According to LDA, rhombohedral MgAl in #166 has a cell volume V (hexagonal axes, Z = 3) of 111.2 Å³.
According to r2SCAN, orthorhombic NbTaTi2Si4 in #47 has a volume of the conventional unit cell (8 atoms) of 120.8 Å³.
According to r²SCAN+rVV10, monoclinic Ga2AlSbTe6 in #14 has a unit cell volume (Z = 4) of 1310 Å³.
According to r2SCAN, monoclinic MnRh3As4 in #6 has a unit cell volume (Z = 1) of 125.5 Å³.
At the r2SCAN level, orthorhombic Mg4Ni in #72 shows a cell volume V of 390.2 Å³ and a number of atoms in the cell of 20.
At the PET-OMat-S (machine-learned potential) level, tetragonal Pt2GaSi in #123 shows a cell volume V (Z = 1) of 60.72 Å³ and a volume per atom of 15.18 Å³.
According to PBEsol, hexagonal CrPt5 in #189 has a unit cell volume (6 atoms) of 88.17 Å³.
At the PBEsol level, Gd2BiO2 in I4/mmm shows a unit cell volume (Z = 2) of 202.1 Å³.